DFT results

Calculations on a Si-on-N antisite in LiSi2N3 (space group Cmc21) (site at 0 0.23 0.57, multiplicity 4, Wyckoff letter a) with HSE06 hybrid DFT (remark: further charges may be stable) yield a charge-state transition level (-1/0) referenced to the VBM of 3.39 eV and a charge-state transition level (-1/0) under the CBM of 3.12 eV.

With HSE03, we obtain for an Al3TiN4(100) slab (space group I4/mmm) (4.1 Å thick film) (remark: doubtful: it includes the strain energy of another functional's geometry) a surface energy σ of 1.46 J/m^2.

Calculations on InB3N2Sb2 (space group P-4m2) with MS0 yield an atomic volume of 14.3 Å³/atom.

With DFT (PBEsol), we obtain for Ga12Ti (space group Im-3) a lowest zone-center optical phonon frequency (negative if imaginary) of 66.70 cm⁻¹.